DFT results

- HfNi4Pd (space group #216): DFT-r2SCAN 5d-projected electron count per Hf site in the occupied bands 3.1, DOS-weighted average of E − EF over occupied Hf 5d states -2.77 eV, 3d-projected electron count per Ni site in the occupied bands 8.8, DOS-weighted average of E − EF over occupied Ni 3d states -1.92 eV, 4d-projected electron count per Pd site in the occupied bands 9.3, DOS-weighted average of E − EF over occupied Pd 4d states -3.04 eV
- Zn2FeIrO6 (space group #14), Ir-193 Moessbauer spectrometry: DFT-r2SCAN Ir IS vs. Ir metal -0.20 mm/s
- ScInS3 (space group #36): r²SCAN+rVV10 average QTAIM charge of Sc 1.90 e, average QTAIM charge of In 1.34 e, average QTAIM charge of S -1.08 e
- HoCoIn5 (space group #123): DFT-r2SCAN ωp 4.42 eV, rms band velocity at the Fermi level 7.34 ×10⁵ m/s, resistivity–mean free path product (ρλ) 19.1 ×10⁻¹⁶ Ω m², min. plasma freq. 3.50 eV, Drude plasma energy (maximum over directions) 4.82 eV, resistivity–mean free path product along the best axis 16.4 ×10⁻¹⁶ Ω m²
- LaY2ScAs4 (space group #10): r²SCAN+rVV10 Sc–As nearest-neighbor distance 2.86 Å, Y–As nearest-neighbor distance 2.86 Å, La–As nearest-neighbor distance 2.96 Å
- Li4UO5 (space group #87), +2.25% biaxial strain in the (001) plane: rev-vdW-DF2 elastic strain energy 3.980 meV per atom, half-trace of the in-plane stress tensor (compression negative) 3.015 GPa
- Pb4Zr3TiO12 (space group Cm), electrons: HSE06 with spin–orbit coupling maximum S²σ/τ at 300 K 6.0 ×10¹⁰ W/(m K² s), maximum S²σ/τ at 600 K 19 ×10¹⁰ W/(m K² s), maximum S²σ/τ at 900 K 30 ×10¹⁰ W/(m K² s)
- Na2SnSi2O7 (space group #2): DFT-r2SCAN E_hull 0.0 meV per atom, E_coh 5.41 eV per atom, volumetric mass density 3.87 g/cm3, DFT+SOC formation energy -2.523 eV per atom
- Nb4C2SbAs (space group P-6m2): DFT-r2SCAN ρλ figure of merit along the worst transport axis 13.7 ×10⁻¹⁶ Ω m²
- Mg2Ta7V2Be32C26 (space group R3m): DFT-r2SCAN volumetric mass density 5.96 g/cm3, ΔE vs. competing phases 41 meV per atom, E_coh 5.96 eV per atom, DOS(EF) 0.07 per eV per atom
- Sr4Ir (space group Fdd2): DFT-r2SCAN density of states at the Fermi level with spin-orbit coupling 0.65 per eV per atom
- Rb2NaIrBr6 (space group #164): r²SCAN+rVV10 shifted to the HSE06 gap no(589 nm) 1.92, c-axis refractive index at 589 nm 1.90
- YFe2Si2 (space group #139), (103) slab, terminated by Fe over Si: DFT-r2SCAN specific surface energy 1.6 J/m^2
- ScVO4 (space group #14): DFT-r2SCAN 3d-projected electron count per Sc site in the occupied bands 1.1, band center ε_3d − E_VBM of occupied Sc states -2.97 eV, 3d-projected electron count per V site in the occupied bands 2.8, band center ε_3d − E_VBM of occupied V states -3.70 eV, 2p-projected electron count per O site in the occupied bands 4.8, band center ε_2p − E_VBM of occupied O states -2.50 eV
- Co0.375Ni0.625O (space group #225), random substitutional alloy: r²SCAN+U formation energy per atom -1.2 eV per atom
- WPd3 (space group I4/mmm), (100) surface, 7.7 Å film: DFT-HSE06 E_vac − EF 5.0 eV
- Co5Pd4Ni (space group #156): PET-OMat-S (machine-learned potential) cell volume per atom 13 A^3/atom
- Gd5Ru19P12 (space group #189): DFT-r2SCAN partial DOS of Gd 5d states at EF per eV and Gd atom 0.36, partial DOS of Gd 4f states at EF per eV and Gd atom 0.030, partial DOS of Ru 4d states at EF per eV and Ru atom 0.58, partial DOS of P 3p states at EF per eV and P atom 0.12
- OsGa2 (space group Fddd): DFT-r2SCAN ε(0) 54
- CaMg2Ga2N4 (space group #8): DFT-r2SCAN second-order elastic constant C44 56.1 GPa, second-order elastic constant C55 91.6 GPa, second-order elastic constant C66 62.8 GPa, second-order elastic constant C15 6.6 GPa, second-order elastic constant C25 -15.0 GPa, second-order elastic constant C35 -26.9 GPa
- SrAu2ZnGe (space group Imm2): DFT-r2SCAN absorptive part of the interband relative permittivity at 0.5 eV 10, absorptive part of the interband relative permittivity at 0.75 eV 25, absorptive part of the interband relative permittivity at 1 eV 16, absorptive part of the interband relative permittivity at 1.25 eV 16, absorptive part of the interband relative permittivity at 1.5 eV 25, absorptive part of the interband relative permittivity at 2 eV 26
- calcite-type GaBO3 (space group #167): Boltzmann equation in r²SCAN r2SCAN BTE coherent share of κ_lat at 300 K 2.10 %, κL,max/κL,min at 300 K (r2SCAN, BTE) 1.04, lattice thermal conductivity along the least conductive direction at 300 K (BTE, r2SCAN) 16.91 W/m-K, mean fractional phonon linewidth at T = 300 K from r²SCAN Boltzmann transport calculations 1.09 %, r2SCAN direction-averaged lattice thermal conductivity κL at 300 K 17.11 W/m-K
- CuCdGaS3 (space group #9), P1 order with 71% unlike pairs: DFT-PBEsol formation energy per atom -0.6 eV per atom
- Ag2ZnSnS2Te2 (space group #39): DFT (LDA) (remark: doubtful: it includes the strain energy of another functional's geometry) formation energy per atom -0.2 eV per atom